First-principles data

SSc2Si, thin film exposing the (11-20) face, ~7 Å thick ({110} of the parent cubic lattice), outermost Sc replaced by Ga
functional: mTASK
work function: 4.2 eV

Sr3Pt4Zn4 in C2/m, In substituting for Zn (4-fold site), 1 in 12
functional: r2SCAN
density of states within about 0.4 eV of the Fermi level: 0.351 states/eV per atom

AgHgSbSe2 in P2_1/m, #11
functional: r2SCAN+rVV10
density: 6.87 g/cm³

Pt2Sn2Sr in P4/nmm, #129
functional: r2SCAN
electrons per atom (filled shells, Pt 5d): 9.2
band centre from the Fermi level (filled shells, Pt 5d): -3.42 eV
electrons per atom (filled shells, Sn 5s): 1.5
band centre from the Fermi level (filled shells, Sn 5s): -7.77 eV
electrons per atom (filled shells, Sn 5p): 2.9
band centre from the Fermi level (filled shells, Sn 5p): -3.34 eV

Al2SeTe in P-3m1, #164
functional: r2SCAN+D3(BJ)
computed band gap: 1.3 eV

CrPbS2 in R-3m, #166
functional: r2SCAN
volume: 22 Å³/atom

Cd2MgTe3 in Cc, #9
functional: r2SCAN and r2SCAN+rVV10
static dielectric constant: 9

Ag3NO3Se in R3c, #161, nitrogen vacancy defect (VN), chemical potentials set by the host's decomposition products
functional: r2SCAN with HSE06 band edges
remark: Its formation energy is below zero at every Fermi level, so either the crystal takes up this defect in bulk, or a competing phase that would limit it isn't listed
formation energy with Fermi level at valence band top (charge +1): -1.88 eV
formation energy with Fermi level at valence band top (charge 0): -0.86 eV
formation energy with Fermi level at valence band top (charge -1): 0.53 eV

AgCs4F8Rb3 in C2/m, #12
functional: r2SCAN
hole mass (along c): 12 m_e
hole mass (along b): 12 m_e

Ca2O8W3 in Cm, #8
functional: phonons at Γ and the response to a field (r2SCAN+U)
static permittivity, as AMSET was given it: 13.2
polar phonon's effective energy: 66 meV

AlO3Rb3 in C2/m, #12
functional: HSE06
computed band gap: 4.3 eV

Br7CsSb2 in P-1, #2
functional: r2SCAN+rVV10
band centre from the valence band top (filled shells, Br 4p): -1.82 eV

HgO4Os in C2/c, #15
functional: r2SCAN+rVV10
computed band gap with spin-orbit coupling: 0.00 eV

C26H28Cl2CuN4O8 in P-1
functional: r2SCAN+rVV10
mean electron effective mass: 15.00 m_e

Si4C3Ge in I-42m, +1.6% uniaxial strain along [001]
functional: PET-OMAD-S (machine-learned potential)
volume: 13 Å³/atom

Ga2Te5 in C2/m
functional: r2SCAN+rVV10 and r2SCAN
electron Frohlich coupling: 0.939
electron polaron binding: 14 meV
hole Frohlich coupling: 0.758
hole polaron binding: 11 meV
hole polaron mass: 0.38 m_e
mean longitudinal polar phonon: 14 meV